DFT results

monoclinic ordered Hf₀.₅Zr₀.₅Bi₂ (space group No. 10) was studied in r²SCAN+rVV10, where its reflectivity at 450 nm equals 54 %, its reflectivity at 550 nm equals 57 %, its reflectivity at 633 nm equals 59 % and its reflectivity at 650 nm equals 58 %. tetragonal Co₂CuFeN (space group No. 123) was studied in r²SCAN, where its reflectivity at 450 nm equals 48 %, its reflectivity at 550 nm equals 50 %, its reflectivity at 633 nm equals 46 % and its reflectivity at 650 nm equals 47 %. Within r²SCAN, orthorhombic BInIr₂ (space group No. 44) is found to have a reflectivity at 450 nm of 46 %, a reflectivity at 550 nm of 51 %, a reflectivity at 633 nm of 51 % and a reflectivity at 650 nm of 51 %. Within r²SCAN, tetragonal Ir₈Ni (space group No. 139) is found to have a reflectivity at 450 nm of 73 %, a reflectivity at 550 nm of 76 %, a reflectivity at 633 nm of 76 % and a reflectivity at 650 nm of 76 %. trigonal Bi₃SeTe₂ (space group No. 164) was studied in r²SCAN+rVV10, where its reflectivity at 450 nm equals 71 %, its reflectivity at 550 nm equals 66 %, its reflectivity at 633 nm equals 62 % and its reflectivity at 650 nm equals 61 %. cubic CuPdPtZn (space group No. 216) was studied in r²SCAN, where its reflectivity at 450 nm equals 53 %, its reflectivity at 550 nm equals 59 %, its reflectivity at 633 nm equals 61 % and its reflectivity at 650 nm equals 62 %. Within r²SCAN, Zr3Ag (space group Pm-3n) is found to have a reflectivity at 450 nm of 60 %, a reflectivity at 550 nm of 68 %, a reflectivity at 633 nm of 69 % and a reflectivity at 650 nm of 70 %. monoclinic AgSr₂Zn₃ (space group No. 8) was studied in r²SCAN, where its reflectivity at 450 nm equals 63 %, its reflectivity at 550 nm equals 62 %, its reflectivity at 633 nm equals 63 % and its reflectivity at 650 nm equals 63 %. tetragonal B₄Ru₄U (space group No. 142) was studied in r²SCAN, where its reflectivity at 450 nm equals 56 %, its reflectivity at 550 nm equals 56 %, its reflectivity at 633 nm equals 58 % and its reflectivity at 650 nm equals 58 %. hexagonal Cu₆PdZn (space group No. 187) was studied in r²SCAN, where its reflectivity at 450 nm equals 61 %, its reflectivity at 550 nm equals 68 %, its reflectivity at 633 nm equals 71 % and its reflectivity at 650 nm equals 72 %. orthorhombic Hf₂N₄YZr (space group No. 74) was studied in r²SCAN, where its reflectivity at 450 nm equals 53 %, its reflectivity at 550 nm equals 87 %, its reflectivity at 633 nm equals 91 % and its reflectivity at 650 nm equals 91 %. trigonal Ca₃Ir₈La (space group No. 156) was studied in r²SCAN, where its reflectivity at 450 nm equals 58 %, its reflectivity at 550 nm equals 61 %, its reflectivity at 633 nm equals 62 % and its reflectivity at 650 nm equals 63 %. Within r²SCAN, NiCu4Zn (space group C2/m) is found to have a reflectivity at 450 nm of 62 %, a reflectivity at 550 nm of 66 %, a reflectivity at 633 nm of 67 % and a reflectivity at 650 nm of 67 %. Within r²SCAN, cubic Ba₂Ga₆IrRu (space group No. 225) is found to have a reflectivity at 450 nm of 45 %, a reflectivity at 550 nm of 44 %, a reflectivity at 633 nm of 44 % and a reflectivity at 650 nm of 43 %. Within r²SCAN, orthorhombic Cu₃GaNi (space group No. 63) is found to have a reflectivity at 450 nm of 58 %, a reflectivity at 550 nm of 61 %, a reflectivity at 633 nm of 63 % and a reflectivity at 650 nm of 64 %. Within r²SCAN+rVV10, orthorhombic Cu₂GeSiTe₄ (space group No. 42) is found to have a reflectivity at 450 nm of 41 %, a reflectivity at 550 nm of 37 %, a reflectivity at 633 nm of 36 % and a reflectivity at 650 nm of 36 %. orthorhombic Ga₂Hf (space group No. 65) was studied in r²SCAN, where its reflectivity at 450 nm equals 56 %, its reflectivity at 550 nm equals 55 %, its reflectivity at 633 nm equals 56 % and its reflectivity at 650 nm equals 55 %. tetragonal Mg₂Pt₈Sb (space group No. 123) was studied in r²SCAN, where its reflectivity at 450 nm equals 66 %, its reflectivity at 550 nm equals 68 %, its reflectivity at 633 nm equals 70 % and its reflectivity at 650 nm equals 70 %. Within r²SCAN, orthorhombic Al₃LaNi (space group No. 62) is found to have a reflectivity at 450 nm of 55 %, a reflectivity at 550 nm of 55 %, a reflectivity at 633 nm of 53 % and a reflectivity at 650 nm of 54 %. tetragonal Ca₂MgP₃Rh₄ (space group No. 115) was studied in r²SCAN, where its reflectivity at 450 nm equals 49 %, its reflectivity at 550 nm equals 55 %, its reflectivity at 633 nm equals 55 % and its reflectivity at 650 nm equals 55 %. Within r²SCAN, hexagonal Ag₆Ga₄Sr (space group No. 187) is found to have a reflectivity at 450 nm of 65 %, a reflectivity at 550 nm of 71 %, a reflectivity at 633 nm of 75 % and a reflectivity at 650 nm of 76 %. hexagonal Cu₂Si (space group No. 189) was studied in r²SCAN, where its reflectivity at 450 nm equals 63 %, its reflectivity at 550 nm equals 61 %, its reflectivity at 633 nm equals 59 % and its reflectivity at 650 nm equals 60 %. Within r²SCAN, tetragonal Ga₂GeMg (space group No. 123) is found to have a reflectivity at 450 nm of 79 %, a reflectivity at 550 nm of 84 %, a reflectivity at 633 nm of 85 % and a reflectivity at 650 nm of 86 %. Sr3In5 (space group Cmcm) was studied in r²SCAN, where its reflectivity at 450 nm equals 60 %, its reflectivity at 550 nm equals 60 %, its reflectivity at 633 nm equals 56 % and its reflectivity at 650 nm equals 57 %. Within r²SCAN, triclinic NiP₂Si₃ (space group No. 1) is found to have a reflectivity at 450 nm of 49 %, a reflectivity at 550 nm of 48 %, a reflectivity at 633 nm of 47 % and a reflectivity at 650 nm of 47 %. cubic BiO₈Sr₆ (space group No. 225) was studied in r²SCAN, where its reflectivity at 450 nm equals 10 %, its reflectivity at 550 nm equals 14 %, its reflectivity at 633 nm equals 11 % and its reflectivity at 650 nm equals 11 %. Within r²SCAN, tetragonal Cu₄Ga₃Sr₂Zn (space group No. 115) is found to have a reflectivity at 450 nm of 65 %, a reflectivity at 550 nm of 72 %, a reflectivity at 633 nm of 69 % and a reflectivity at 650 nm of 69 %. Within r²SCAN, tetragonal Pt₃Rh₂ (space group No. 139) is found to have a reflectivity at 450 nm of 74 %, a reflectivity at 550 nm of 77 %, a reflectivity at 633 nm of 79 % and a reflectivity at 650 nm of 80 %. tetragonal Os₂P₂Yb (space group No. 139) was studied in r²SCAN, where its reflectivity at 450 nm equals 43 %, its reflectivity at 550 nm equals 39 %, its reflectivity at 633 nm equals 40 % and its reflectivity at 650 nm equals 41 %. Within r²SCAN, Ta2NiPt (space group P4mm) is found to have a reflectivity at 450 nm of 58 %, a reflectivity at 550 nm of 53 %, a reflectivity at 633 nm of 56 % and a reflectivity at 650 nm of 56 %. Within r²SCAN, tetragonal Cu₈Sc (space group No. 139) is found to have a reflectivity at 450 nm of 48 %, a reflectivity at 550 nm of 52 %, a reflectivity at 633 nm of 66 % and a reflectivity at 650 nm of 69 %.